cubic ZnS; PET-MAD-S 1.6 (machine-learned potential); volume of the conventional unit cell 156.6 Å³; number of atoms in the cell 8; volume per atom 19.58 Å³
Zn2SSe (P-4m2, #115); PBEsol; unit cell volume 82.94 Å³; number of formula units Z 1
Sc3Sb2S (Immm, #71); PET-OMAD-S (machine-learned potential); volume of the unit cell (12 atoms) 263.4 Å³
B2 NiAl (Pm-3m, #221); EAM (force field); cell volume V (Z = 1) 26.65 Å³